Computed values

Compound, Functional, Result
alpha-Al2BaGe2, HSE06+SOC, Seebeck tensor component S_cc at 300 K without doping 39 uV/K; Seebeck tensor component S_cc at 600 K without doping 45 uV/K; Seebeck tensor component S_cc at 900 K without doping 48 uV/K
CuGa2 on InGaP2(001), DFT (r2SCAN), energy per unit interface area 0.69 J m-2